Calculated properties

When Al3CuRu2 (space group P4/mmm, no. 123) is calculated with DFT (r2SCAN), the volume is 13.2 Å³ per atom. When the tetragonal CoPt(100)/orthorhombic Y3GaO6(110) interface is calculated with r²SCAN+rVV10, the smallest cross-interface atomic separation is 2.09 Å and the interface dipole Δ is 1.35 eV. When CrRu2Ir6 (space group C2/m) is calculated with HSEsol, the calculated E_gap is 0.00 eV. When Al7As3P2Sb2 (space group Cm, no. 8) is calculated with hybrid DFT (HSE06), the calculated direct gap Eg,dir is 1.305 eV.